DFT results

1. Au4Si5O12 (I-4): HSE06 cell volume (42 atoms) 1131 Å³, volume per atom 26.94 Å³
2. GaV2N MAX phase: CHGNet 0.3.0 (machine-learned potential) volume of the conventional unit cell (Z = 2) 93.96 Å³, volume per atom 11.75 Å³
3. GaNaO2 (I-42d): r²SCAN+rVV10 unit-cell volume 201.9 Å³, number of formula units Z 4
4. L12 Rh3Th: HSE06 unit cell volume (4 atoms) 67.88 Å³
5. Mg20Sb13 (R-3m): r²SCAN+rVV10 conventional cell volume (hexagonal axes) 5831 Å³, number of formula units Z 6
6. CoPt4Cu3 (I4/mmm): EAM (force field) unit-cell volume (16 atoms) 205.1 Å³
7. CuInO5As (Pnnm): r²SCAN+rVV10 cell volume V (Z = 4) 445.1 Å³, volume per atom 13.91 Å³
8. Ga2NAs (P-4m2): PBEsol unit cell volume (8 atoms) 130.1 Å³